Computed values

| Compound | Space group | Theory | Result |
|---|---|---|---|
| tetragonal TaNiCu₂ | P4mm, No. 99 | r2SCAN+rVV10 | conventional cell volume (4 atoms) 50.61 Å³ |
| monoclinic C₄H₁₀N₂S₄ | P2₁/c, No. 14 | rVV10 | conventional cell volume 494.4 Å³; number of atoms in the cell 40; volume per atom 12.36 Å³ |
| Fr2ScAgCl6 | Fm-3m | HSE | conventional cell volume 1198 Å³; number of formula units Z 4 |
| Hg2SSe | P-4m2 | rSCAN | conventional cell volume 223.1 Å³; number of formula units Z 2 |
| La4IrP2F2 | R-3m | r²SCAN | conventional cell volume (hexagonal axes) 642.1 Å³; number of atoms in the cell 27 |
| tetragonal Zr₃Si | P4₂/n, No. 86 | GGA-PBEsol | conventional cell volume 639.4 Å³; number of formula units Z 8 |
| Sr2Ca6PtAg | Fm-3m | r²SCAN | conventional cell volume 1585 Å³; number of atoms in the cell 40 |
| β-BaZrF₆ | - | HSE | conventional cell volume 483.9 Å³; number of formula units Z 4; volume per atom 15.12 Å³ |
| tetragonal ZrAg₂ | I4/mmm, No. 139 | GGA-PBEsol | conventional cell volume 109.8 Å³; number of formula units Z 2; volume per atom 18.29 Å³ |
| trigonal BaCu₂SnS₄ | P3₁21, No. 152 | r²SCAN | conventional cell volume (Z = 3) 555.6 Å³; volume per atom 23.15 Å³ |
| alpha-cristobalite SiO₂ | - | MACE-MPA-0 (machine-learned potential) | conventional cell volume (12 atoms) 186.1 Å³ |
| TaMoN | P4/nmm | revTPSS | conventional cell volume (Z = 2) 73.50 Å³ |
| orthorhombic Sc₃TaO₇ | C222₁, No. 20 | GGA-PBEsol | conventional cell volume 508.5 Å³; number of formula units Z 4 |
| BaMg2Ga4Al | R-3m | r²SCAN | conventional cell volume (hexagonal axes, 24 atoms) 543.1 Å³ |
| C8H2I4O4 | C2/m | rVV10 | conventional cell volume 718.1 Å³; number of formula units Z 2 |
| tetragonal Sr₂HFCl₂ | P4̄m2, No. 115 | optPBE-vdW | conventional cell volume 120.9 Å³; number of formula units Z 1 |
| tetragonal Ba₂OsP₂ | I4/mmm, No. 139 | PET-OMat-S (machine-learned potential) | conventional cell volume 319.3 Å³; number of atoms in the cell 10 |
| monoclinic RbSbS₂ | Cc, No. 9 | r2SCAN+rVV10 | conventional cell volume 518.1 Å³; number of atoms in the cell 16; volume per atom 32.38 Å³ |
| trigonal HgZn₂S₃ | P3m1, No. 156 | HSE | conventional cell volume (6 atoms) 131.1 Å³ |
| orthorhombic NiFe | Pmma, No. 51 | r²SCAN | conventional cell volume 45.07 Å³; number of formula units Z 2 |
| hexagonal Sr₂MgS₃ | P6₃/mmc, No. 194 | r2SCAN+rVV10 | conventional cell volume 290.8 Å³; number of formula units Z 2; volume per atom 24.23 Å³ |
| monoclinic Sc₃Pt₄Zn₂ | C2/m, No. 12 | HISS+SOC | conventional cell volume (18 atoms) 303.2 Å³ |
| Cs2HgSn3S8 | P212121 | r2SCAN+rVV10 | conventional cell volume (Z = 4) 1685 Å³ |
| monoclinic Sc₆As₂SeS₃ | C2, No. 5 | GGA-PBEsol | conventional cell volume 441.8 Å³; number of formula units Z 2 |
| tetragonal MoPt₂Cu | I4/mmm, No. 139 | MACE-MPA-0 (machine-learned potential) | conventional cell volume (8 atoms) 115.7 Å³ |
| trigonal Nb₂CSTe | P3m1, No. 156 | r2SCAN+D3(BJ) | conventional cell volume (5 atoms) 87.70 Å³ |
| triclinic C₂₇H₂₇NO₄ | P1, No. 1 | r2SCAN+rVV10 | conventional cell volume 510.4 Å³; number of formula units Z 1 |
| orthorhombic GaAl₂P₂As | Imm2, No. 44 | GFN1-xTB (tight binding) | conventional cell volume (12 atoms) 262.1 Å³; volume per atom 21.84 Å³ |
| hexagonal La₃ZrSb₂As₃ | P6₃/mcm, No. 193 | r²SCAN | conventional cell volume (Z = 2) 478.3 Å³; volume per atom 26.57 Å³ |
| Zr2MoAu | P4/mmm | PET-MAD-S 1.6 (machine-learned potential) | conventional cell volume (Z = 1) 77.25 Å³ |
| monoclinic SnSiS₂Se₂ | C2, No. 5 | PET-OMAD-S (machine-learned potential) | conventional cell volume 316.8 Å³; number of formula units Z 2 |
| Al2SnO5 | Cmcm | r²SCAN | conventional cell volume 350.1 Å³; number of formula units Z 4 |